Q: What does r2SCAN+rVV10 give for Sn3Se4 (space group R-3m)?
A: The unit cell volume (hexagonal axes) is 557.6 Å³ and the number of formula units Z is 3.

Q: What does r²SCAN give for Ba2ZnWSe6 (space group Fm-3m, no. 225)?
A: The cell volume V is 1050 Å³ and the number of atoms in the cell is 40.

Task: estimate the r²SCAN result for Al4InP2Sb3 (space group Imm2, no. 44).
Answer: unit cell volume 531.5 Å³ and number of formula units Z 2

Q: What does r²SCAN give for TiCu2Au (space group Fm-3m, no. 225)?
A: The unit cell volume is 222.2 Å³ and the number of formula units Z is 4.

Task: estimate the r2SCAN+U result for Ba2CoReO6 (space group Fm-3m).
Answer: cell volume (40 atoms) 530.4 Å³ and volume per atom 13.26 Å³

Task: estimate the r²SCAN result for MgCuAu4 (space group C2/m, no. 12).
Answer: unit cell volume 197.5 Å³, number of atoms in the cell 12 and volume per atom 16.46 Å³

Q: What does r2SCAN+rVV10 give for B3ON2F (space group Pnnm)?
A: The cell volume V (Z = 4) is 264.3 Å³ and the volume per atom is 9.440 Å³.

Q: What does MACE-MPA-0 (machine-learned potential) give for MnWV4 (space group F-43m, no. 216)?
A: The unit cell volume is 338.5 Å³, the number of formula units Z is 4 and the volume per atom is 14.10 Å³.